Simulation summary

Formula  Symmetry  Theory  Result
Ba2NiTeO6  Fm-3m  r2SCAN+U  unit-cell volume 535.2 Å³; number of formula units Z 4; volume per atom 13.38 Å³
ordered Mg0.5Zn0.5CN2  C2/m  DFT-HSE06  unit cell volume 173.4 Å³; number of atoms in the cell 16; volume per atom 10.84 Å³
HfNb3C4  Cmmm  r2SCAN+D3(BJ)  unit cell volume 182.5 Å³; number of atoms in the cell 16; volume per atom 11.40 Å³
Cr2AlB2  Cmmm  SevenNet-l3i5 (machine-learned potential)  volume of the conventional unit cell 95.01 Å³; number of atoms in the cell 10
Cd4S3Se  P-43m  PET-OMAD-S (machine-learned potential)  unit cell volume 204.4 Å³; number of formula units Z 1; volume per atom 25.55 Å³
alpha-B6O  -  r2SCAN+D4  unit-cell volume (hexagonal axes) 304.9 Å³; number of formula units Z 6
SrCaCdBiAs  Cmc21  r2SCAN+rVV10  unit-cell volume 585.0 Å³; number of atoms in the cell 20
Au2Al3  P-3m1  PET-OMAD-S (machine-learned potential)  cell volume V 87.87 Å³; number of formula units Z 1; volume per atom 17.57 Å³
BaGa2Ge2  P-3m1  DFT-r2SCAN  cell volume V 124.4 Å³; number of formula units Z 1
C8H8Cl4  P2_1/c  PET-MAD-S 1.6+D3(BJ) (machine-learned potential)  unit cell volume 487.3 Å³; number of atoms in the cell 40
Ta3WMo2  P4/mmm  DFT (LDA)  unit-cell volume (6 atoms) 96.57 Å³; volume per atom 16.09 Å³
PbMg2SnO6  R3  DFT-HSE06  volume of the conventional unit cell (hexagonal axes) 349.2 Å³; number of formula units Z 3; volume per atom 11.64 Å³
TiRhAl2  P-6m2  DFT-r2SCAN  unit cell volume (4 atoms) 60.91 Å³
Na5LiSb2  P4/mmm  PET-OMat-S+D3(BJ) (machine-learned potential)  unit cell volume 191.6 Å³; number of formula units Z 1
V2NbSb  Ama2  DFT-r2SCAN  volume of the unit cell 257.2 Å³; number of atoms in the cell 16
CsKHgSe2  I-4m2  DFT-PBEsol  unit cell volume 327.7 Å³; number of atoms in the cell 10
SnC7  P-43m  GFN1-xTB (tight binding)  unit-cell volume (8 atoms) 60.04 Å³
Sc5Si4  Pnma  DFT-PBEsol  unit-cell volume 662.4 Å³; number of atoms in the cell 36
yavapaiite-type BaGeP2O8  C2/m  TM  conventional cell volume 307.9 Å³; number of formula units Z 2
In2Al2B3N7  Imm2  DFT-PBEsol  cell volume V 264.3 Å³; number of formula units Z 2
6H-SiC  P63mc  WC  unit cell volume 126.1 Å³; number of formula units Z 6; volume per atom 10.51 Å³
BiCuMo2O8  C2/m  r2SCAN+rVV10  cell volume (48 atoms) 616.3 Å³
MnZnSi2As4  I-4  DFT-r2SCAN  unit cell volume (Z = 2) 352.5 Å³
Rb3Ca2Cl7  I4/mmm  r2SCAN+rVV10  cell volume 756.7 Å³; number of atoms in the cell 24